Simulation summary

* Nb3Te2 in No. 139: r²SCAN+rVV10, quasi-harmonic to first order thermal expansion along c at 300 K by r2SCAN 8.0 10⁻⁶/K
* TbNbO4 in I41/amd: r²SCAN, quasi-harmonic to first order thermal expansion along c at 300 K by r2SCAN 11.4 10⁻⁶/K